1. Sc5Ge2Bi in #140: r2SCAN energy above hull (E_hull) 46 meV per atom, atomization energy per atom 4.58 eV atom⁻¹, N(E_F) 0.69 per eV per atom, bare Sommerfeld coefficient 12.96 mJ/(mol K²), density 5.53 g/cm3, ΔE_f with SOC -0.797 eV atom⁻¹
2. Al3ZrSc12 in #123: r2SCAN energy above hull (E_hull) 52 meV per atom, atomization energy per atom 4.22 eV atom⁻¹, N(E_F) 0.84 per eV per atom, bare Sommerfeld coefficient 31.7 mJ/(mol K²), density 3.28 g/cm3
3. VTi3Se6 in #148: r2SCAN energy above hull (E_hull) 1 meV per atom, atomization energy per atom 4.69 eV atom⁻¹, N(E_F) 0.47 per eV per atom, bare Sommerfeld coefficient 11.1 mJ/(mol K²), density 5.39 g/cm3
4. Sc5Mg4Ni in P4/mmm: r2SCAN energy above hull (E_hull) 24 meV per atom, atomization energy per atom 3.28 eV atom⁻¹, N(E_F) 0.79 per eV per atom, bare Sommerfeld coefficient 18.6 mJ/(mol K²), density 2.90 g/cm3
5. Ti4Rh2N in Fd-3m: r2SCAN energy above hull (E_hull) 10 meV per atom, atomization energy per atom 6.00 eV atom⁻¹, N(E_F) 1.03 per eV per atom, bare Sommerfeld coefficient 17.08 mJ/(mol K²), density 7.09 g/cm3
6. Rh2Sr2O7 in #227: r2SCAN energy above hull (E_hull) 79 meV per atom, atomization energy per atom 4.73 eV atom⁻¹, N(E_F) 0.54 per eV per atom, bare Sommerfeld coefficient 14.0 mJ/(mol K²), density 5.76 g/cm3
7. AlGa17Zn11 in #8: r2SCAN energy above hull (E_hull) 100 meV per atom, atomization energy per atom 2.25 eV atom⁻¹, N(E_F) 0.30 per eV per atom, bare Sommerfeld coefficient 20.6 mJ/(mol K²), density 6.61 g/cm3
8. Ga4Ti3Sc in #51: r2SCAN energy above hull (E_hull) 65 meV per atom, atomization energy per atom 4.18 eV atom⁻¹, N(E_F) 0.47 per eV per atom, bare Sommerfeld coefficient 8.88 mJ/(mol K²), density 5.95 g/cm3
9. UK2Te2Se in #12: r²SCAN+rVV10 energy above hull (E_hull) 1 meV per atom, atomization energy per atom 3.95 eV atom⁻¹, N(E_F) 0.17 per eV per atom, bare Sommerfeld coefficient 2.34 mJ/(mol K²), density 5.18 g/cm3, ΔE_f with SOC -1.354 eV atom⁻¹
10. PuGdSe2 in #166: r²SCAN+rVV10 energy above hull (E_hull) 0.0 meV per atom, atomization energy per atom 5.36 eV atom⁻¹, N(E_F) 0.96 per eV per atom, bare Sommerfeld coefficient 9.08 mJ/(mol K²), density 9.37 g/cm3, ΔE_f with SOC -1.973 eV atom⁻¹
11. CrNb2Te6 in P-1: r²SCAN+rVV10 energy above hull (E_hull) 49 meV per atom, atomization energy per atom 4.04 eV atom⁻¹, N(E_F) 0.37 per eV per atom, bare Sommerfeld coefficient 7.74 mJ/(mol K²), density 6.71 g/cm3, ΔE_f with SOC -0.447 eV atom⁻¹
12. PbTh7 in #225: r2SCAN energy above hull (E_hull) 44 meV per atom, atomization energy per atom 5.65 eV atom⁻¹, N(E_F) 1.42 per eV per atom, bare Sommerfeld coefficient 26.72 mJ/(mol K²), density 12.18 g/cm3, ΔE_f with SOC -0.094 eV atom⁻¹
13. Sn5Al2Ba5 in #12: r2SCAN energy above hull (E_hull) 102 meV per atom, atomization energy per atom 3.42 eV atom⁻¹, N(E_F) 0.40 per eV per atom, bare Sommerfeld coefficient 11.2 mJ/(mol K²), density 5.01 g/cm3, ΔE_f with SOC -0.613 eV atom⁻¹
14. Ni3Sb2Se2 in #12: r2SCAN energy above hull (E_hull) 53 meV per atom, atomization energy per atom 3.70 eV atom⁻¹, N(E_F) 0.32 per eV per atom, bare Sommerfeld coefficient 5.32 mJ/(mol K²), density 7.47 g/cm3, ΔE_f with SOC -0.252 eV atom⁻¹
15. Li3AmAs2 in P-3m1: r2SCAN energy above hull (E_hull) 0.0 meV per atom, atomization energy per atom 3.13 eV atom⁻¹, N(E_F) 0.52 per eV per atom, bare Sommerfeld coefficient 7.32 mJ/(mol K²), density 6.29 g/cm3, ΔE_f with SOC -1.027 eV atom⁻¹
16. Y2AgAu2 in P4/mbm: r2SCAN energy above hull (E_hull) 26 meV per atom, atomization energy per atom 4.33 eV atom⁻¹, N(E_F) 0.70 per eV per atom, bare Sommerfeld coefficient 8.30 mJ/(mol K²), density 9.86 g/cm3, ΔE_f with SOC -0.773 eV atom⁻¹
17. ZnAuRhSc in #119: r2SCAN energy above hull (E_hull) 69 meV per atom, atomization energy per atom 4.30 eV atom⁻¹, N(E_F) 0.32 per eV per atom, bare Sommerfeld coefficient 3.00 mJ/(mol K²), density 10.75 g/cm3, ΔE_f with SOC -0.722 eV atom⁻¹
18. Ti6GaSi in P-6m2: r2SCAN energy above hull (E_hull) 25 meV per atom, atomization energy per atom 4.87 eV atom⁻¹, N(E_F) 0.57 per eV per atom, bare Sommerfeld coefficient 10.72 mJ/(mol K²), density 5.06 g/cm3
19. SnAuCa2 in #123: r2SCAN energy above hull (E_hull) 34 meV per atom, atomization energy per atom 3.48 eV atom⁻¹, N(E_F) 0.42 per eV per atom, bare Sommerfeld coefficient 3.96 mJ/(mol K²), density 6.39 g/cm3, ΔE_f with SOC -0.772 eV atom⁻¹
20. Pt3Np in #194: r2SCAN energy above hull (E_hull) 0.0 meV per atom, atomization energy per atom 6.25 eV atom⁻¹, N(E_F) 0.33 per eV per atom, bare Sommerfeld coefficient 3.16 mJ/(mol K²), density 19.17 g/cm3, ΔE_f with SOC -0.882 eV atom⁻¹
21. La4As3Se in #47: r²SCAN+rVV10 energy above hull (E_hull) 3 meV per atom, atomization energy per atom 5.59 eV atom⁻¹, N(E_F) 0.27 per eV per atom, bare Sommerfeld coefficient 5.04 mJ/(mol K²), density 6.13 g/cm3
22. Hf2NiS4 in #227: r2SCAN energy above hull (E_hull) 72 meV per atom, atomization energy per atom 5.64 eV atom⁻¹, N(E_F) 0.21 per eV per atom, bare Sommerfeld coefficient 3.36 mJ/(mol K²), density 6.79 g/cm3, ΔE_f with SOC -1.472 eV atom⁻¹
23. CuScSi in #11: r2SCAN energy above hull (E_hull) 0.0 meV per atom, atomization energy per atom 4.90 eV atom⁻¹, N(E_F) 0.13 per eV per atom, bare Sommerfeld coefficient 0.90 mJ/(mol K²), density 4.89 g/cm3 [measured: CuScSi (TiNiSi type, Pnma): density 4.81 g/cm³ (X-ray density, X-ray diffraction)]
24. Rh2SbTe in P-6m2: r2SCAN energy above hull (E_hull) 34 meV per atom, atomization energy per atom 4.35 eV atom⁻¹, N(E_F) 0.52 per eV per atom, bare Sommerfeld coefficient 4.88 mJ/(mol K²), density 9.66 g/cm3, ΔE_f with SOC -0.418 eV atom⁻¹
25. AuNiSc2C in #123: r2SCAN energy above hull (E_hull) 13 meV per atom, atomization energy per atom 5.39 eV atom⁻¹, N(E_F) 0.63 per eV per atom, bare Sommerfeld coefficient 7.40 mJ/(mol K²), density 7.76 g/cm3, ΔE_f with SOC -0.653 eV atom⁻¹
26. Ca2Mn2O5 in Cm: r²SCAN+U energy above hull (E_hull) 70 meV per atom, N(E_F) 0.07 per eV per atom, bare Sommerfeld coefficient 1.44 mJ/(mol K²), density 4.05 g/cm3
27. SrCu6Al in Immm: r2SCAN energy above hull (E_hull) 68 meV per atom, atomization energy per atom 3.66 eV atom⁻¹, N(E_F) 0.37 per eV per atom, bare Sommerfeld coefficient 7.04 mJ/(mol K²), density 6.31 g/cm3
28. Hf5ZnSb3 in P63/mcm: r2SCAN energy above hull (E_hull) 0.0 meV per atom, atomization energy per atom 5.11 eV atom⁻¹, N(E_F) 0.41 per eV per atom, bare Sommerfeld coefficient 8.64 mJ/(mol K²), density 12.05 g/cm3, ΔE_f with SOC -0.569 eV atom⁻¹
29. Pt6RhW2 in #12: r2SCAN energy above hull (E_hull) 90 meV per atom, atomization energy per atom 6.36 eV atom⁻¹, N(E_F) 0.77 per eV per atom, bare Sommerfeld coefficient 16.38 mJ/(mol K²), density 20.05 g/cm3, ΔE_f with SOC -0.184 eV atom⁻¹
30. BiRh2O5 in Pnma: r2SCAN energy above hull (E_hull) 0.0 meV per atom, atomization energy per atom 4.49 eV atom⁻¹, N(E_F) 0.34 per eV per atom, bare Sommerfeld coefficient 6.48 mJ/(mol K²), density 8.94 g/cm3, ΔE_f with SOC -1.011 eV atom⁻¹
31. SrMgAl3 in I-4m2: r2SCAN energy above hull (E_hull) 0.0 meV per atom, atomization energy per atom 3.09 eV atom⁻¹, N(E_F) 0.27 per eV per atom, bare Sommerfeld coefficient 3.15 mJ/(mol K²), density 2.72 g/cm3
32. Sc3Pt12Al in P4/mmm: r2SCAN energy above hull (E_hull) 3 meV per atom, atomization energy per atom 6.26 eV atom⁻¹, N(E_F) 0.67 per eV per atom, bare Sommerfeld coefficient 25.1 mJ/(mol K²), density 16.78 g/cm3, ΔE_f with SOC -0.989 eV atom⁻¹